Calculated properties

r²SCAN predicts that CoSi64 (cobalt silicide) (R-3m) has a spin splitting between the valence band edges of 0.16 eV and an absolute difference between majority- and minority-spin CBM energies of 0.01 eV.